optB88-vdW run on TlGaSeTe [P-6m2, no. 187] finished: mean atomic volume = 31.7 A^3/atom
DFT (r2SCAN) run on Ca4Ag2O (calcium silver oxide) [I4/mmm, no. 139] finished: mean atomic volume = 24.5 A^3/atom